Computed values

HgCd2Se3 (Cc, #9) by r²SCAN + spin-orbit coupling (remark: The undoped crystal's own electrons and holes change the coefficient by 10 μV/K or more up to 10¹⁸ per cm³ at 600 K and up to 10¹⁹ at 900 K, and the second set's often at heavier doping and lower temperature too. Those values, of which some even have their sign reversed, hang on the gap, and on giving electrons and holes the same relaxation time. r2SCAN usually makes a gap too narrow. HSE06 gives these bands a gap of 0.81 eV) -> ratio of electrical conductivity to relaxation time at 300 K without doping 0.0010 ×10¹⁸ per Ω m s, ratio of electrical conductivity to relaxation time at 600 K without doping 0.098 ×10¹⁸ per Ω m s, ratio of electrical conductivity to relaxation time at 900 K without doping 0.54 ×10¹⁸ per Ω m s
Na4Ti5O12 (C2/m, #12), hole-type charge carriers by r²SCAN + spin-orbit coupling -> peak τ-scaled power factor σS²/τ at 300 K 12 ×10¹⁰ W/(m K² s)
MgLa2MoO6 (C2/m, #12), substitutional antimony on the magnesium site (Sb(Mg)), 1 out of 4 by HSE -> DOS near EF (about ±0.4 eV) 0.011 states/eV per atom, net magnetic moment of the simulation cell (spin only) 9 μB, maximum spin magnetic moment on a single atom 1.771 μB
Ti5Pt3 (P4/mmm, #123) by MACE-MPA-0 (machine-learned potential) (remark: doubtful: it relaxed to a cell whose proportions differ from the given one's by over 8%) -> GH 53.89 GPa, Young's modulus E in the Hill approximation 147.4 GPa, second-order elastic constant C11 216.7 GPa, second-order elastic constant C12 158.1 GPa, second-order elastic constant C13 169.0 GPa, second-order elastic constant C33 256.6 GPa
1L-Bi2Se3 in contact with Pt(111) by r²SCAN+rVV10 -> Wad (unrelaxed) 1.18 J/m^2, interlayer distance 2.28 Å, work function Φ of the contact 5.86 eV, change in vacuum level upon adsorption of the 2D material -0.849 eV
Hf3Pt2CuZn3 (P-62m, #189) by r²SCAN -> volume-normalized absorption cross section of a small nanosphere in water (400–700 nm) 15 μm²/μm³, volume-normalized absorption cross section of a small nanosphere in water (700–1350 nm) 4.8 μm²/μm³
Cs2LiScCl6 (R-3m, #166), interstitial chlorine (Cl(i)), at the defect's most favorable μ limit by r²SCAN+rVV10 with HSE06 band edges -> formation energy at the VBM for charge state +1 0.63 eV, formation energy at the VBM for charge state 0 2.78 eV, formation energy at the VBM for charge state -1 4.72 eV
scheelite LuNbO4 (I41/a), Lu on Nb's site by r²SCAN with HSE06 band edges (remark: further charges may be stable) -> ZPL energy for electron capture by the -1 charge state 4.16 eV, E_rel (e⁻ capture at q = -1) 1.24 eV, mean phonon energy Eph for capture of an electron by the -1 charge state 53 meV, lower bound on the Huang–Rhys factor S for electron capture in charge state -1 23.6, classical electron capture barrier ΔEb (initial charge -1) 1.72 eV, luminescence band maximum for radiative capture of an electron by the defect with charge -1 2.92 eV